r²SCAN predicts that Hg2MgZn3S6 (Pm) has a V/N of 22 Å^3/atom.
r2SCAN+rVV10 predicts that a film of Ti3AlC(100) [Pm-3m] on HfB2(10-11) [P6/mmm] has a separation work of 4.09 J m-2, a minimum distance across the interface d_min of 1.58 Å and a Φ(Ti3AlC) − Φ(HfB2) of 0.03 eV.
GGA-PBEsol predicts that LaGa2Al4 (Cmmm) has a ΔEf of -0.3 eV/atom.
MACE-MPA-0 (machine-learned potential) gives YSc2InN4 (P4/mmm) (+2% biaxial strain in the (001) plane, other dimensions held) a lowest optical phonon frequency at Γ (imaginary shown as negative) of -128.3 cm⁻¹.
r²SCAN predicts that KTaTeO6 (P-31c) has an average Bader volume per K atom of 20.9 Å^3, an average Bader volume per Ta atom of 9.3 Å^3, an average Bader volume per Te atom of 8.7 Å^3 and an average Bader volume per O atom of 16.8 Å^3.
r²SCAN gives La2Zn4GaGe3 (P-4m2) a ρλ along the worst axis of 72.2 ×10⁻¹⁶ Ω m².
r²SCAN gives TlAsF6 (R-3) a root-mean-square displacement of Tl along one axis at 0 K of 0.048 Å, a root-mean-square displacement of As along one axis at 0 K of 0.045 Å and a root-mean-square displacement of F along one axis at 0 K of 0.075 Å.
r²SCAN predicts that alpha-Na2PtO3 (at 600 K) has a single-grain lattice thermal conductivity κl (a axis, 100 nm grain) of 5.0 W/(m K), a phonon thermal conductivity in the b direction inside one 100 nm grain of 5.0 W/(m K) and an intragrain lattice thermal conductivity along c for a grain size of 100 nm of 1.8 W/(m K).